First-principles data

1. Pa3Al (I4/mmm): DFT (r2SCAN) formation energy from the elements -0.13 eV/atom
2. AgCuAl2Se4 (I-4), at 4 GPa: DFT (r2SCAN) V/N 21.9 Å^3/atom
3. tetragonal Sm9Ga4 (No. 87): DFT (r2SCAN) elastic shear modulus 26 GPa, Young modulus 66 GPa
4. BSeF (P3m1): r2SCAN+rVV10 B phonon band center 665 cm-1, Se phonon band center 188 cm-1, F phonon band center 328 cm-1
5. monoclinic Ca3CoIrO6 (No. 15): r2SCAN+U occupation n_3d per Co atom 7.2, cobalt 3d band centre (filled states only, valence band top at zero) -3.90 eV, occupation n_5d per Ir atom 6.7, iridium 5d band centre (filled states only, valence band top at zero) -3.68 eV, occupation n_2p per O atom 5.2, oxygen 2p band centre (filled states only, valence band top at zero) -3.74 eV
6. rhombohedral Sr4HfO6 (No. 167), at a temperature of 600 K: DFT (r2SCAN) third-order anharmonic force in classically sampled thermal configurations as a percent of the harmonic force 22, 100 × τ_4ph⁻¹/τ_total⁻¹ for heat-carrying modes 16, coherence contribution to lattice thermal conductivity in percent 34
7. triclinic Mg2CrWO6 (No. 1): r2SCAN+U total magnetic moment per atom 0.00 μB/atom
8. rhombohedral V7Mn8Si (No. 166): PBEsol+DMFT at 600 K with a fixed double counting minimum of the magnetic-ion character at the VBM and at the CBM (DMFT, 0 if gapless or if the gap is set by a wide band) 0.00 %, average long-lived magnetic moment of the Mn atoms from DMFT 0.30 Bohr magnetons
9. rhombohedral UAm6O12 (No. 148): DFT (r2SCAN) minimum uranium–oxygen bond distance d_min 2.16 angstrom, minimum americium–oxygen bond distance d_min 2.26 angstrom
10. trigonal Ba2Mn2AlF11 (No. 145): hybrid DFT (HSE06) max abs(m) in Mn atomic spheres 4.18 Bohr magnetons
11. LuCuGe (P63mc): DFT-PBEsol (remark: without LO-TO splitting) ω_max(Γ) 231 cm-1
12. rhombohedral NaMgScTeSe2 (No. 160): HSEsol total magnetic moment per atom 0.00 μB/atom
13. KTl2NpBr8 (C2/m): r2SCAN+rVV10 absolute local spin moment on Np including SOC 2.84 Bohr magnetons, spin contribution to the total magnetic moment with SOC 3.85 μB per formula unit
14. Sr2ErRuO6 (P21/c): r2SCAN and HSE06 low-frequency dielectric constant 21.7
15. orthorhombic Sr2Au3Cd5 (No. 36): DFT (r2SCAN) V/N 24.2 Å^3/atom
16. fcc Zr (111), slab: large: DFT (r2SCAN) r2SCAN-calculated fluorine adsorption energy ΔE_F -3.092 eV